Calculated properties

Q: What does r2SCAN give for Cu2Zn7Ga2 (space group C2/m)?
A: The ε″ (interband, 0.5 eV) is 148, the ε″ (interband, 0.75 eV) is 111, the ε″ (interband, 1 eV) is 69, the ε″ (interband, 1.25 eV) is 49, the ε″ (interband, 1.5 eV) is 39 and the ε″ (interband, 2 eV) is 33.

Q: What does r2SCAN give for Y3Mg4Cu4 (space group Immm)?
A: The ε″ (interband, 0.5 eV) is 95, the ε″ (interband, 0.75 eV) is 55, the ε″ (interband, 1 eV) is 36, the ε″ (interband, 1.25 eV) is 25, the ε″ (interband, 1.5 eV) is 18 and the ε″ (interband, 2 eV) is 15.

Q: What does r2SCAN give for WRhIr2 (space group Ama2)?
A: The ε″ (interband, 0.5 eV) is 57, the ε″ (interband, 0.75 eV) is 48, the ε″ (interband, 1 eV) is 36, the ε″ (interband, 1.25 eV) is 33, the ε″ (interband, 1.5 eV) is 29 and the ε″ (interband, 2 eV) is 36.

Task: estimate the r2SCAN result for Ag4Zn5Al2 (space group P2/m).
Answer: ε″ (interband, 0.5 eV) 61, ε″ (interband, 0.75 eV) 53, ε″ (interband, 1 eV) 40, ε″ (interband, 1.25 eV) 32, ε″ (interband, 1.5 eV) 37 and ε″ (interband, 2 eV) 31

Q: What does r2SCAN give for BaMgIn2Sn (space group Imm2)?
A: The ε″ (interband, 3 eV) is 16 and the ε″ (interband, 5 eV) is 4.6.

Task: estimate the r2SCAN result for LaAu2 (space group P6/mmm).
Answer: ε″ (interband, 0.5 eV) 50, ε″ (interband, 0.75 eV) 44, ε″ (interband, 1 eV) 31, ε″ (interband, 1.25 eV) 27, ε″ (interband, 1.5 eV) 23 and ε″ (interband, 2 eV) 6.5

Task: estimate the r2SCAN result for stannite Cu2HgSnSe4 (space group I-42m).
Answer: ε″ (interband, 0.5 eV) 5.2, ε″ (interband, 0.75 eV) 5.6, ε″ (interband, 1 eV) 6.2, ε″ (interband, 1.25 eV) 9.0, ε″ (interband, 1.5 eV) 10 and ε″ (interband, 2 eV) 5.9

Q: What does r2SCAN give for CaMg6Zn6 (space group P6/mmm)?
A: The ε″ (interband, 0.5 eV) is 108, the ε″ (interband, 0.75 eV) is 96, the ε″ (interband, 1 eV) is 66, the ε″ (interband, 1.25 eV) is 43, the ε″ (interband, 1.5 eV) is 40 and the ε″ (interband, 2 eV) is 24.

Task: estimate the r2SCAN result for ordered Hf0.5Zr2.5Si2 (space group P4/m).
Answer: ε″ (interband, 3 eV) 14 and ε″ (interband, 5 eV) 11

Q: What does r2SCAN give for ZrTaMn4 (space group R3m)?
A: The ε″ (interband, 3 eV) is 17 and the ε″ (interband, 5 eV) is 11.

Q: What does r2SCAN+rVV10 give for CdIn4Sb4S (space group R3m)?
A: The ε″ (interband, 0.5 eV) is 1.9, the ε″ (interband, 0.75 eV) is 1.7, the ε″ (interband, 1 eV) is 2.1, the ε″ (interband, 1.25 eV) is 2.6, the ε″ (interband, 1.5 eV) is 3.9 and the ε″ (interband, 2 eV) is 11.

Task: estimate the r2SCAN result for Ba3ScSb2O9 (space group P-3m1).
Answer: ε″ (interband, 0.5 eV) 0.00, ε″ (interband, 0.75 eV) 0.00, ε″ (interband, 1 eV) 0.00, ε″ (interband, 1.25 eV) 0.00, ε″ (interband, 1.5 eV) 0.20 and ε″ (interband, 2 eV) 1.6

Task: estimate the r2SCAN result for TiRhPt3 (space group C2/m).
Answer: ε″ (interband, 3 eV) 24 and ε″ (interband, 5 eV) 7.1

Q: What does r2SCAN give for NbNiP (space group Pnma)?
A: The ε″ (interband, 3 eV) is 17 and the ε″ (interband, 5 eV) is 9.6.

Task: estimate the r2SCAN result for Y2ScAg6 (space group C2/m).
Answer: ε″ (interband, 0.5 eV) 70, ε″ (interband, 0.75 eV) 36, ε″ (interband, 1 eV) 30, ε″ (interband, 1.25 eV) 21, ε″ (interband, 1.5 eV) 19 and ε″ (interband, 2 eV) 11

Task: estimate the r2SCAN result for HfAu4Zn3 (space group P4/mmm).
Answer: ε″ (interband, 3 eV) 13 and ε″ (interband, 5 eV) 6.7

Task: estimate the r2SCAN result for Ni2PdCu9 (space group P4/mmm).
Answer: ε″ (interband, 0.5 eV) 22, ε″ (interband, 0.75 eV) 38, ε″ (interband, 1 eV) 36, ε″ (interband, 1.25 eV) 29, ε″ (interband, 1.5 eV) 23 and ε″ (interband, 2 eV) 17

Task: estimate the r2SCAN result for Ca3Mg4Ga4 (space group Immm).
Answer: ε″ (interband, 3 eV) 9.2 and ε″ (interband, 5 eV) 4.1

Task: estimate the r2SCAN result for NiPdS2 (space group P-4m2).
Answer: ε″ (interband, 3 eV) 13 and ε″ (interband, 5 eV) 7.3

Q: What does r2SCAN give for Y2IrAl8 (space group P4/mmm)?
A: The ε″ (interband, 0.5 eV) is 28, the ε″ (interband, 0.75 eV) is 24, the ε″ (interband, 1 eV) is 20, the ε″ (interband, 1.25 eV) is 32, the ε″ (interband, 1.5 eV) is 25 and the ε″ (interband, 2 eV) is 23.

Task: estimate the r2SCAN result for Ge (space group I4/mmm).
Answer: ε″ (interband, 0.5 eV) 1.9, ε″ (interband, 0.75 eV) 2.3, ε″ (interband, 1 eV) 2.2, ε″ (interband, 1.25 eV) 2.2, ε″ (interband, 1.5 eV) 2.7 and ε″ (interband, 2 eV) 5.3

Q: What does r2SCAN give for La3Zn4Sn4 (space group C2/m)?
A: The ε″ (interband, 0.5 eV) is 30, the ε″ (interband, 0.75 eV) is 26, the ε″ (interband, 1 eV) is 25, the ε″ (interband, 1.25 eV) is 27, the ε″ (interband, 1.5 eV) is 27 and the ε″ (interband, 2 eV) is 21.

Task: estimate the r2SCAN result for Pd2Pt5Zn2 (space group C2/m).
Answer: ε″ (interband, 0.5 eV) 131, ε″ (interband, 0.75 eV) 79, ε″ (interband, 1 eV) 54, ε″ (interband, 1.25 eV) 43, ε″ (interband, 1.5 eV) 39 and ε″ (interband, 2 eV) 24

Task: estimate the r2SCAN result for MoSi2-type Au2Al (space group I4/mmm).
Answer: ε″ (interband, 0.5 eV) 6.5, ε″ (interband, 0.75 eV) 8.8, ε″ (interband, 1 eV) 14, ε″ (interband, 1.25 eV) 23, ε″ (interband, 1.5 eV) 21 and ε″ (interband, 2 eV) 19

Q: What does r2SCAN give for Pt2AgIn2 (space group P4/mbm)?
A: The ε″ (interband, 0.5 eV) is 48, the ε″ (interband, 0.75 eV) is 27, the ε″ (interband, 1 eV) is 15, the ε″ (interband, 1.25 eV) is 12, the ε″ (interband, 1.5 eV) is 19 and the ε″ (interband, 2 eV) is 19.

Task: estimate the r2SCAN result for Sc5TaC4 (space group C2/m).
Answer: ε″ (interband, 0.5 eV) 33, ε″ (interband, 0.75 eV) 26, ε″ (interband, 1 eV) 19, ε″ (interband, 1.25 eV) 19, ε″ (interband, 1.5 eV) 21 and ε″ (interband, 2 eV) 14

Task: estimate the r2SCAN result for Ta6Mo5Au (space group Immm).
Answer: ε″ (interband, 0.5 eV) 114, ε″ (interband, 0.75 eV) 69, ε″ (interband, 1 eV) 47, ε″ (interband, 1.25 eV) 44, ε″ (interband, 1.5 eV) 40 and ε″ (interband, 2 eV) 30

Task: estimate the r2SCAN result for RuPd2In3 (space group P4/mmm).
Answer: ε″ (interband, 0.5 eV) 48, ε″ (interband, 0.75 eV) 23, ε″ (interband, 1 eV) 23, ε″ (interband, 1.25 eV) 21, ε″ (interband, 1.5 eV) 16 and ε″ (interband, 2 eV) 11

Task: estimate the r2SCAN result for Pt3Cd2Ga (space group R-3m).
Answer: ε″ (interband, 3 eV) 11 and ε″ (interband, 5 eV) 6.8

Task: estimate the r2SCAN result for La2ScIr4Si3 (space group P-4m2).
Answer: ε″ (interband, 0.5 eV) 30, ε″ (interband, 0.75 eV) 29, ε″ (interband, 1 eV) 24, ε″ (interband, 1.25 eV) 20, ε″ (interband, 1.5 eV) 16 and ε″ (interband, 2 eV) 12

Task: estimate the r2SCAN result for Sr2Cu4AgGe3 (space group P-4m2).
Answer: ε″ (interband, 3 eV) 8.1 and ε″ (interband, 5 eV) 6.4

Task: estimate the r2SCAN result for Ca2AuGa4Al3 (space group P-4m2).
Answer: ε″ (interband, 0.5 eV) 21, ε″ (interband, 0.75 eV) 25, ε″ (interband, 1 eV) 30, ε″ (interband, 1.25 eV) 31, ε″ (interband, 1.5 eV) 33 and ε″ (interband, 2 eV) 23